Calculated properties

* Ca9Sn3N2 (P-3m1), (10-10) surface, ending in half a plane of CaSn over 2 Ca: r2SCAN meta-GGA surface energy 0.77 J/m2
* Ca<sub>3</sub>Au (#62), (031) face: r2SCAN+rVV10 surface energy 0.62 J/m2
* Hf3IrCu2 (P-3m1), (10-10) surface: r2SCAN meta-GGA surface energy 1.92 J/m2
* ordered Rb<sub>1.5</sub>Na<sub>0.5</sub>Te (#31), (101) face: r2SCAN meta-GGA surface energy 0.22 J/m2